Crystal; Space group; Functional; Remark; Result; experimental value
Pd7SnSe2; I4/mmm; r2SCAN meta-GGA; -; "zz component of the Sn electric-field-gradient tensor in its principal axis system -3.55 ×10²¹ V/m²; asymmetry parameter of the electric field gradient at Sn 0.00; zz component of the Se electric-field-gradient tensor in its principal axis system 4.14 ×10²¹ V/m²; asymmetry parameter of the electric field gradient at Se 0.00"; -
α-B; R-3m; HSE06 hybrid DFT; -; "calculated min. direct gap 2.50 eV; calculated band gap including spin-orbit coupling 2.09 eV"; "B (amorphous): smallest direct gap = 1.38 eV (film, from spectral dependence of imaginary permittivity, optical constants); B (phase not stated): band gap = 1.56 eV (indirect, extrapolated to 0 K, optical absorption)"
double perovskite Ba2LuTaO6; -; r2SCAN meta-GGA; -; inverse volume compressibility 157 GPa; -
tetragonal Mg1 Sc5 Zn4; P4/mmm; HSE06 hybrid DFT; doubtful: it includes the strain energy of another functional's geometry; formation energy from the elements -0.33 eV per atom; -
rhombohedral Te8 Ti3 V1; R-3m; r2SCAN+rVV10; -; "nearest-neighbour V–Te distance 2.75 Å; nearest-neighbour Ti–Te distance 2.76 Å"; -
monoclinic Ag2 Cs2 Se4 Th1; C2/m; r2SCAN+rVV10; -; "calculated min. direct gap 1.53 eV; calculated band gap including spin-orbit coupling 1.51 eV"; -
tetragonal Bi1 Ca1 Cd1; I4/mmm; HSE06 hybrid DFT; -; calculated energy band gap 0.00 eV; -
orthorhombic O4 Pt3 Zn1; Cmmm; r2SCAN meta-GGA; -; "shear modulus 42 GPa; Young's modulus of elasticity 118 GPa"; -
orthorhombic Co1 Hf3 Nb1 Sb2 Ti2; Amm2; r2SCAN+rVV10; -; "D(E) averaged from about 0.4 eV below to about 0.4 eV above EF 0.661 states/eV per atom; mixing energy relative to Hf3Ti3CoSb2 and Hf3Nb3CoSb2 in the P-62m structure -4.453 meV/atom"; -
orthorhombic Ag1 Ga2 Y1; Cmcm; r2SCAN meta-GGA; -; "real permittivity ε′ at 633 nm 0.19; imaginary part of the dielectric function at 633 nm 22"; -
tetragonal Ni1 O6 Pd1 Te1; P4_2nm; r2SCAN+U; -; "maximum magnetic moment on an individual atom 1.65 μB; Js 0.00 T; energy advantage of parallel spin alignment over the best alternative arrangement -14 meV per magnetic atom"; -
monoclinic Ag2 Al3 Sr2; C2/m; r2SCAN meta-GGA; -; "mean net atomic charge of Sr from Bader analysis 1.29 e; mean net atomic charge of Ag from Bader analysis -1.72 e; mean net atomic charge of Al from Bader analysis 0.29 e"; -